Calculated properties

Co4FePtNi12 (P-1) was studied in hybrid DFT (HSE06) (remark: another spin order may be lower), where its magnetic moment per formula unit equals 20.82 μB.
Os3C4O4I8 (P-1, #2) was studied in r2SCAN+rVV10, where its magnetic moment per formula unit equals 0.00 μB.
Within DFT (r2SCAN), Pt3RhCo6 (P3m1) (remark: another spin order may be lower) is found to have a total spin moment per formula unit of 13.12 μB.
Within DFT (r2SCAN), Ag2Pd6S (Fm-3m, #225) is found to have a total spin moment per formula unit of 0.00 μB.
Within r2SCAN+rVV10, MoNi2S5 (P2/m, #10) (remark: the magnetic order is undecided) is found to have a total magnetic moment of 0.00 μB/formula unit.
LiSb3O8 (P21/c, #14) was studied in DFT (r2SCAN), where its net moment equals 0.00 μB per formula unit.
Within DFT-PBEsol, B2 RhMn (remark: other calculations of this phase find no net moment) is found to have a total magnetic moment of 4.05 μB per formula unit.
Within AM05, MnMg4STe4 (I-4, #82) (remark: other calculations of this phase find no net moment) is found to have a net moment per formula unit of 5.0 μB.
Within r2SCAN+U+rVV10, CeFeCl6 (C2/m) is found to have a magnetic moment of 0.00 μB per formula unit.
Within r2SCAN+rVV10, SnSr3BaS5 (P1, #1) is found to have a total spin moment per formula unit of 0.00 μB.
Within r2SCAN+rVV10, Ca3GeN3 (R-3, #148) is found to have a net moment of 0.00 μB/formula unit.
AgNbLa2 (P4/nmm, #129) was studied in DFT (r2SCAN) (remark: the magnetic order is undecided), where its magnetic moment equals 1.35 μB/formula unit.
Within r2SCAN+rVV10, MnIrTe4 (P2/m) is found to have a magnetic moment per formula unit of 0.00 μB.
Within DFT (r2SCAN), In2RhGd (Cmcm, #63) is found to have a magnetic moment of 7.42 μB per formula unit.
EuGe16Te31 (P1, #1) was studied in HSEsol (remark: the magnetic order is undecided), where its magnetic moment equals 7.00 μB/formula unit.
Within hybrid DFT (HSE06), CoLaBC (P4/nmm, #129) (remark: doubtful: the cells may be in different spin or electronic states, so their differences needn't come from the stated change; another spin order may be lower) is found to have a magnetic moment of 1.11 μB per formula unit.
SnCr2MnO6 (R3, #146) was studied in SCAN0, where its net moment equals 1.0 μB/formula unit.
Within BEEF-vdW, CuPtCo5 (I4mm, #107) (remark: another spin order may be lower) is found to have a magnetic moment of 8.51 μB per formula unit.
Within DFT-PBE, NiBrCl (R3m) is found to have a total spin moment of 0.00 μB/formula unit.
PdLiSb (P63/mmc, #194) was studied in DFT-PBEsol, where its total spin moment equals 0.00 μB per formula unit.
Within DFT-PBE, PbGd2 (P63/mmc, #194) is found to have a magnetic moment of 15.59 μB per formula unit.
K2NaAl(BO3)2 (P-3m1) was studied in DFT (r2SCAN), where its net magnetic moment equals 0.00 μB per formula unit.
Within DFT (r2SCAN), Ga2PdPr (Cmcm, #63) (remark: 4f moments left out) is found to have a net moment of 0.00 μB per formula unit.
IrCo2PtSi4 (Pmmm) was studied in DFT (r2SCAN) (remark: another spin order may be lower), where its net moment equals 1.70 μB/formula unit.
Within LDA+SOC, NiCo3 (Pm-3m, #221) is found to have a net magnetic moment of 5.35 μB per formula unit.
Within DFT (r2SCAN), SrTe3O8 (P42/m) is found to have a total magnetic moment per formula unit of 0.00 μB.
Pb2NaSbTe4 (Cmmm, #65) was studied in r2SCAN+rVV10, where its magnetic moment per formula unit equals 0.00 μB.
PrHI2 (R3m, #160) was studied in DFT (r2SCAN) (remark: 4f moments left out), where its total magnetic moment equals 0.00 μB/formula unit.
Cs3KO6 (R-3c, #167) was studied in DFT (r2SCAN), where its total magnetic moment per formula unit equals 2.0 μB.
Within r2SCAN+rVV10, Ru2P2S (Pnnm, #58) is found to have a magnetic moment of 0.00 μB/formula unit.
Within DFT (r2SCAN), NiRu (P4/mmm) is found to have a magnetic moment of 0.00 μB/formula unit.
Within r2SCAN+rVV10, PtIrNiV (Pmmm, #47) (remark: another spin order may be lower) is found to have a net moment per formula unit of 1.27 μB.